DFT results

We ran DFT (r2SCAN) on Pd₄Ca₃Si₄ [I4̄3m] and found that its electric field gradient Vzz at Ca is -5.39 ×10²¹ V/m², its calcium electric field gradient (EFG) asymmetry parameter is 0.00, its magnitude of e²qQ/h at the Ca site is 5.31 MHz, its highest Ca NQR frequency is 1.14 MHz, its electric field gradient Vzz at Pd is 0.92 ×10²¹ V/m² and its palladium electric field gradient (EFG) asymmetry parameter is 0.00. When PdSc₂Si [Amm2] is calculated with DFT (r2SCAN), the interband contribution to ε2 at 3 eV is 11 and the interband contribution to ε2 at 5 eV is 9.0. When Ni₂ThGe₂ [I4/mmm] is calculated with DFT (r2SCAN), the interband ε2 averaged over 800–2500 nm is 17. When Pd6AuGe [P4/mmm] is calculated with DFT (r2SCAN), the formation energy is -0.2 eV per atom. We ran DFT (r2SCAN) on Mg₂₃Ba₆ [Fm3̄m] and found that its barium phonon band centre is 69 cm^-1 and its magnesium phonon band centre is 165 cm^-1. We ran r2SCAN shifted to the HSE06 gap on CaZrAs₂O₈ [C2/m] and found that its long-wavelength refractive index is 1.76, its high-frequency dielectric constant ε∞ is 3.10, its real refractive index (589 nm) is 1.78, its optical birefringence (λ → ∞) is 0.046, its double refraction for 589 nm light is 0.047 and its Abbe value is 47. When C8H6O5Pb [P21/c] is calculated with r2SCAN+rVV10, the bulk modulus divided by modulus of rigidity is 2.66, the longitudinal speed of sound is 3.80 km s⁻¹, the S-wave velocity VS is 1.90 km s⁻¹, the average speed of sound is 2.14 km s⁻¹, the ΘD is 293 K and the minimum lattice thermal conductivity is 0.90 W/m·K. When Mo₃V₄Nb [Pmmm] is calculated with DFT (r2SCAN), the single-crystal elastic constant C11 is 339 GPa, the single-crystal elastic constant C12 is 164 GPa, the single-crystal elastic constant C13 is 154 GPa, the single-crystal elastic constant C22 is 263 GPa, the single-crystal elastic constant C23 is 229 GPa and the single-crystal elastic constant C33 is 271 GPa. When Sc₆C₃As [P2₁/m] is calculated with DFT (r2SCAN), the E_coh is 5.75 eV per atom and the ρ is 3.97 g/cm3. When CdBe3S3Se [Pmm2] (+1.5% uniaxial strain along [100]) is calculated with hybrid DFT (HSE06), the lowest optical-branch frequency at the BZ center (negative for an imaginary mode) is 71.36 cm^-1. We ran DFT (r2SCAN) on Al₅IrPa [P4/mmm] and found that its formation energy is -0.6 eV per atom. We ran DFT (r2SCAN) on the inner-shell 3d electrons of Dy atoms in Dy₂O₃ (dysprosium(III) oxide) [Ia3̄] (reference: dysprosium, in space group 194) and found that its ΔBE is -0.98 eV, its core-level shift in the initial-state approximation is -3.67 eV and its final-state screening contribution to the chemical shift is 2.69 eV. When IrTi₈Si₂ [C2/m] is calculated with DFT (r2SCAN), the D(EF) with spin-orbit interaction is 0.94 per eV per atom and the cohesive energy including spin-orbit coupling is 5.32 eV per atom. We ran DFT (r2SCAN) on SnAg₂F₆ [P4₂/mnm] and found that its percentage change in lattice constant a for a volume change of 1% is 0.51 and its axial strain εc (%) at a volume strain of 1% is -0.01. When VTa₂S₆ [Cm] is calculated with r2SCAN+rVV10, the average Ta Bader charge is 1.95 e, the average V Bader charge is 1.43 e and the average S Bader charge is -0.89 e. When Yb₂Ba₃O₅Cl₂ [I4/mmm] is calculated with DFT (r2SCAN), the CBM effective mass is 34.00 m_e. We ran r2SCAN+rVV10 on CmS2Br2 [C2/m] and found that its me* at 11° from [101] is 4.3 m_e and its me* at 12° from [101̄] is 19 m_e. We ran hybrid DFT (HSE06) on NiTlNaF₆ [P3̄1c] (remark: the magnetic order is undecided) and found that its net magnetization is 0.2 μB/atom. We ran rVV10 on Te2O3F2 [P-1] (+2% biaxial strain in the (001) plane, other dimensions held) and found that its lowest optical-branch frequency at the BZ center (negative for an imaginary mode) is 66.47 cm^-1. When a tin atom occupying an indium lattice site (Sn_In) in In₃BiTe₆ [P2₁/m] (Wyckoff site 2e at 0.46, 0.25, 0.66, growth conditions giving the lowest defect formation energy) is calculated with r2SCAN+rVV10 with HSE06 band edges (remark: further charges may be stable), the E_f(q = -1, EF = E_VBM) is 0.11 eV. When Ba2Au3Si [Pmm2] is calculated with DFT-PBEsol, the lowest optical-branch frequency at the BZ center (negative for an imaginary mode) is 50.59 cm^-1. We ran r2SCAN+rVV10 on TlLiSe₂ [I4̄2d] and found that its effective hole mass parallel to the ab plane is 0.88 m_e and its hole effective mass along the c axis is 0.91 m_e. We ran DFT (r2SCAN) on the RuZr₃(110) surface [P4/mmm] and found that its surface energy σ is 1.7 J/m². We ran hybrid DFT (HSE06) on C on O's site in amorphous Al2SiO5 (remark: this method failed its lab check; a learned potential made the glass; HSE06 spreads holes too much in silica) and found that its standard deviation of the (+2/+1) charge transition level above the VBM across sites is 0.48 eV, its standard deviation of the (+1/0) charge transition level above the VBM across sites is 0.47 eV, its standard deviation of the (0/-1) charge transition level above the VBM across sites is 0.62 eV, its standard deviation of the (-1/-2) charge transition level above the VBM across sites is 0.64 eV, its standard deviation of the (+2/0) charge transition level above the VBM across sites is 0.21 eV and its standard deviation of the (+1/-1) charge transition level above the VBM across sites is 0.43 eV.